Calculated properties

formula; space group; system; method; remark; result
La2 Sb1 Se1; Fd-3m, no. 227; +2.4% biaxial strain in the (001) plane; PET-MAD-S 1.6 (machine-learned potential); -; "strain energy 16.25 meV per atom; avg. in-plane stress (+ = tension) 3.248 GPa"
Cd2 Mg1 O5 Zn2; I-4m2, no. 119; +0.8% biaxial strain in the (001) plane; SCAN+rVV10; -; "strain energy 0.540 meV per atom; avg. in-plane stress (+ = tension) 0.587 GPa"
Al1 B2 Ga1 N4; Amm2, no. 38; -0.8% biaxial strain in the (001) plane; DFT (r2SCAN); -; "strain energy 1.831 meV per atom; avg. in-plane stress (+ = tension) -4.090 GPa"
Au5 Sn1; R32, no. 155; -4.5% biaxial strain in the (11-20) plane; PET-MAD-S 1.6 (machine-learned potential); -; "strain energy 17.82 meV per atom; avg. in-plane stress (+ = tension) -3.108 GPa"
Ba1 In2; Imma, no. 74; -0.75% biaxial strain in the (001) plane; MACE-MPA-0 (machine-learned potential); -; "strain energy 0.494 meV per atom; avg. in-plane stress (+ = tension) -0.332 GPa"
Al2 Mo1 Ti3; P-3m1, no. 164; -0.75% uniaxial strain along [0001]; DFT (PBEsol); -; "strain energy 0.696 meV per atom; axial stress under uniaxial loading (tensile positive) -1.849 GPa"
BaTl2O4; Cmcm; +0.5% uniaxial strain along [001]; PET-OMAD-S (machine-learned potential); -; "strain energy 0.116 meV per atom; axial stress under uniaxial loading (tensile positive) 0.470 GPa"
Fe (elemental iron); Fm-3m, no. 225; +1.2% shear strain between [001] and [110]; MACE-MPA-0 (machine-learned potential); -; "strain energy 0.561 meV per atom; shearing stress 1.437 GPa"
Ba1 Nb2 O8 Ti1; P-3m1, no. 164; +1.5% uniaxial strain along [11-20]; DFT (r2SCAN); -; "strain energy 1.044 meV per atom; axial stress under uniaxial loading (tensile positive) 1.330 GPa"
GeSiO4; Cmmm; -3% biaxial strain in the (001) plane, other dimensions held; MACE-MPA-0+D3(BJ) (machine-learned potential); -; "strain energy 29.79 meV per atom; avg. in-plane stress (+ = tension) -19.89 GPa"
wurtzite cadmium(II) sulfide; P63mc, no. 186; +1.5% shear strain between [0001] and [1-100]; Stillinger-Weber (force field); -; "strain energy 0.681 meV per atom; shearing stress 0.591 GPa"
NiAs-type aluminium arsenide; P63/mmc, no. 194; +2% uniaxial strain along [0001]; GFN1-xTB (tight binding); doubtful: it relaxed to a cell whose proportions differ from the given one's by over 8%; "strain energy 3.042 meV per atom; axial stress under uniaxial loading (tensile positive) 2.454 GPa"
Ga5Al2P3Sb4; R3m; -1.5% biaxial strain in the (0001) plane; DFT (PBEsol); -; "strain energy 4.924 meV per atom; avg. in-plane stress (+ = tension) -2.162 GPa"
Ge1 Si1 Sn2; R-3m, no. 166; +2.4% biaxial strain in the (11-20) plane, other dimensions held; DFT (PBEsol); doubtful; strain energy 11.58 meV per atom
Ag3 Cu5; P2/m, no. 10; +1.5% biaxial strain in the (001) plane; PET-OMat-S (machine-learned potential); -; "strain energy 1.192 meV per atom; avg. in-plane stress (+ = tension) 0.860 GPa"
Bi1 N1 Y2; P4/nmm, no. 129; +4.5% shear strain between [100] and [001]; PET-MAD-S 1.6 (machine-learned potential); -; "strain energy 3.109 meV per atom; shearing stress 0.988 GPa"